Simulation summary

GdBi2O4Cl (P4/mmm), (001) surface, ending in half a plane of Cl over Bi | r²SCAN | isotropic surface stress f (tensile positive): 0.1 N/m
GdNi3 (R-3m), (0001) surface, ending in half a plane of Ni over Gd | r²SCAN | isotropic surface stress f (tensile positive): 3.4 N/m
hexagonal diamond Si (P63/mmc), (10-10) surface, ending in Si over Si | r²SCAN | isotropic surface stress f (tensile positive): -0.9 N/m
Ca$_2$Rh$_2$Ga$_3$Sn (Cm, monoclinic), (0 1 0) slab, outermost layer Ca$_2$Rh$_2$Ga$_3$Sn, subsurface Ca$_2$Rh$_2$Ga$_3$Sn | r²SCAN | isotropic surface stress f (tensile positive): 1.3 N/m